Computed values

Q: What does the study of doping limits (r2SCAN, against HSE06's band edges) give for triclinic Tb₃AuO₆ (P1̄)?
A: The depth of the n-type pinning level below the bottom of the conduction band is 0.96 eV and the p-type Fermi-level pinning energy above the valence-band maximum is 0.77 eV.